In experiments on YVO4 (I41/amd), the refractive index is 2.1 (tetragonal, single crystal, average index) and the size of the birefringence is 0.2268 (single crystal, at 589 nm, positive uniaxial). r2SCAN predicts that tetragonal YVO₄ (I4₁/amd) has an ε_∞ of 3.96, an ionic dielectric constant of 7.20, a refraction index of 1.99, a double refraction of 0.189, a below-bandgap Fresnel reflectance of 0.110 and an electronic part of the polarisability (α_el) of 9.47 Å³ per formula unit.
r2SCAN + spin-orbit coupling gives holes in AgAuGa2Te4 (I-4) (remark: The undoped crystal's own electrons and holes change the coefficient by 10 μV/K or more up to 10¹⁸ per cm³ at 300 K, up to 10¹⁹ at 600 K and up to 10¹⁹ at 900 K, and the second set's often at heavier doping and lower temperature too. Those values, of which some even have their sign reversed, hang on the gap, and on giving electrons and holes the same relaxation time. r2SCAN usually makes a gap too narrow. HSE06 gives these bands a gap of 0.58 eV) a maximum power factor divided by relaxation time at room temperature of 4.4 ×10¹⁰ W/(m K² s), a maximum power factor divided by relaxation time at 600 K of 16 ×10¹⁰ W/(m K² s) and a maximum power factor divided by relaxation time at 900 K of 32 ×10¹⁰ W/(m K² s).
TM predicts that Co2FeZn (P4/mmm) has a ΔE_f of -0.04 eV per atom.
r2SCAN+rVV10 gives orthorhombic AmICl (Pnma) a CBM effective mass of 0.51 m_e.
r2SCAN+rVV10 gives Sr6Sb3O2 (I4/mmm) a L* value of 51, an a* (CIELAB colour) of -2, a CIELAB b* of -7 and a C* (CIELAB color) of 7.
r2SCAN+U shifted to the HSE06 gap predicts that orthorhombic CaMg₁₄MnO₁₆ (Pmmm) has a threshold energy for direct absorption of 1 per micrometer of 5.16 eV, a calculated absorption onset energy minus bandgap of 1.57 eV, a threshold energy for direct absorption of 10 per micrometer of 6.35 eV, a coefficient of direct absorption for 589 nm light of 0.00 per μm and a theoretical maximum power conversion efficiency of a 0.5 μm thick solar cell from direct absorption of 0.0 %.
r2SCAN predicts that the complex formed by an Al dopant on a Si site and a S dopant on an O site in α-quartz SiO₂ (remark: Al_Si–S_O(+3) may not be converged) has an E(3+/2+) - E_VBM of -0.62 eV.
MACE-MPA-0 (machine-learned potential) predicts that rhombohedral Al₅PBi₂Sb₂ (R3m) has a lowest Γ-point phonon frequency excluding acoustic modes (imaginary reported as negative) of 29.69 cm⁻¹.
r2SCAN predicts that tetragonal Ca₂ScPd₅Zn₂ (P4/mbm) has a reflectivity (450 nm) of 49 %, a reflectivity (550 nm) of 55 %, a reflectivity (633 nm) of 56 % and a reflectivity (650 nm) of 59 %.
HSE06 gives monoclinic V₃FeAs₄ (Pm) a calculated energy band gap of 0.00 eV.
r2SCAN+rVV10 gives the cubic LaPt₂ (111)/hexagonal AlN (112̄0) interface a closest atomic contact across the interface of 2.37 Å and an interface dipole potential of -1.31 eV.
SevenNet-l3i5 (machine-learned potential) gives orthorhombic MgCu₂ZnO₄ (Pmm2) (Pmm2-ordered, unlike-pair fraction 67%) a V/N of 11.3 Å3/atom.
LAK predicts that cubic PtNi₃Al₄ (Im3̄m) has a density of states within about 0.2 eV of the Fermi energy of 0.399 states/eV per atom.
r2SCAN predicts that tetragonal Ti₂Rh₉Zn (P4/mmm) has a reflectivity (450 nm) of 66 %, a reflectivity (550 nm) of 66 %, a reflectivity (633 nm) of 69 % and a reflectivity (650 nm) of 69 %.
r2SCAN gives tetragonal Mo₂CrB₂ (P4/mbm) a largest atomic magnetic moment of 1.27 μ_B, a magnetization of 0.00 T, an abs(P(E_F)) of 0.00 % and an E(lowest non-FM order) − E(FM) of -25 meV per magnetic atom.
r2SCAN predicts that tetragonal Y₄MgRh₅ (P4/mmm) has an Y 4d contribution to N(E_F) in states per eV per Y atom of 0.26 and a Rh 4d contribution to N(E_F) in states per eV per Rh atom of 0.27.
r2SCAN+rVV10 predicts that Pn-3m SiC2N4(100) on F-43m BeS(100), fit 2 has a work of separation per unit area of 1.67 J/m2, a closest atomic contact across the interface of 1.68 Å and an interface dipole potential of 0.0997 eV.
DD-RSH-CAM gives a Cl dopant on a C site in monoclinic B₄C (Cm) (Wyckoff position 2a (0.57, 0, 0.92)) an E(3+/2+) - E_VBM of 0.84 eV, an E_CBM - E(3+/2+) of 3.18 eV, an E(2+/+) - E_VBM of 1.32 eV, an E_CBM - E(2+/+) of 2.70 eV, an E(+/0) - E_VBM of 2.32 eV and an E_CBM - E(+/0) of 1.70 eV.
r2SCAN+U predicts that tetragonal Sr₂CuIrO₆ (I4/m) has a calculated direct band gap of 0.69 eV and a calculated band-gap energy (incl. SOC) of 0.60 eV.
r2SCAN predicts that pyrochlore Yb₂Ru₂O₇ has a reflectivity (450 nm) of 22 %, a reflectivity (550 nm) of 24 %, a reflectivity (633 nm) of 27 % and a reflectivity (650 nm) of 26 %.
r2SCAN gives ZrTiMn11 (Cm) a net magnetization of 0.00 Bohr magnetons per atom.
r2SCAN gives hexagonal Nb₃InB₂ (P6₃/mmc) a reflection dip wavelength λ_dip of 560 nm and a R_min at the reflectivity dip of 46 %.
r2SCAN predicts that tetragonal Ca₂Pd₃ZnGa₄ (P4̄m2) has a V_zz(Ca) of 1.17 ×10²¹ V/m², an electric field gradient asymmetry η at the calcium nucleus of 0.20, a magnitude of the Ca quadrupole coupling constant of 1.15 MHz, a highest ν_NQR(Ca) of 0.246 MHz, a V_zz(Zn) of 0.98 ×10²¹ V/m² and an electric field gradient asymmetry η at the zinc nucleus of 0.00.
r2SCAN+rVV10 gives Pd3InAs3 (P1) a V/N of 18.1 Å3/atom.
r2SCAN gives monoclinic ZrPtSi₃ (P2/m) an imaginary dielectric function ε_2 (interband only) at 0.5 eV of 61, an imaginary dielectric function ε_2 (interband only) at 0.75 eV of 54, an imaginary dielectric function ε_2 (interband only) at 1 eV of 34, an imaginary dielectric function ε_2 (interband only) at 1.25 eV of 26, an imaginary dielectric function ε_2 (interband only) at 1.5 eV of 22 and an imaginary dielectric function ε_2 (interband only) at 2 eV of 21.
r2SCAN predicts that AgAu2Bi (P4/mmm) has a free-carrier plasma frequency of 7.21 eV, an rms Fermi velocity ⟨v_F²⟩^(1/2) of 11.7 ×10⁵ m/s, a bulk resistivity × electron mean free path of 11.4 ×10⁻¹⁶ Ω m², a plasma frequency along the direction where it is lowest of 6.94 eV, a maximum plasma frequency of 7.72 eV and a figure of merit ρλ along the optimal transport axis of 10.2 ×10⁻¹⁶ Ω m².
HSE06 predicts that a Li dopant on a Be site in SiS2-type BeCl₂ (remark: further charges may be stable) has an E(0/-) - E_VBM of 1.61 eV and an E_CBM - E(0/-) of 6.24 eV.
r2SCAN predicts that orthorhombic MgPtZn (Amm2) has a resistivity–mean free path product along the worst axis of 17.5 ×10⁻¹⁶ Ω m².
r2SCAN gives tetragonal FeRu₂Ir₉ (P4/mmm) a Fermi-level density of states g(E_F) in the presence of SOC of 0.75 per eV per atom and an atomisation energy per atom including spin-orbit effects of 6.26 eV per atom.
r2SCAN gives Ce4N3F (Cmmm) a V/N of 16.5 Å3/atom.
r2SCAN predicts that the complex formed by a Cu dopant on a Zn site and an O vacancy in wurtzite ZnO has a pairing energy (energy released on pairing) for (Cu_Zn-V_O)•• formed from Cu_Zn× + V_O•• of 0.68 eV and a pairing energy (energy released on pairing) for (Cu_Zn-V_O)• formed from Cu_Zn× + V_O• of 1.02 eV.
PBEsol gives orthorhombic SrIrZn (Imma) a lowest Γ-point phonon frequency excluding acoustic modes (imaginary reported as negative) of 40.05 cm⁻¹.